PET-MAD-S 1.6+D3(BJ) (machine-learned potential) run on 2H-SiC in P63mc finished: volume of the conventional unit cell (Z = 2) = 41.04 Å³, volume per atom = 10.26 Å³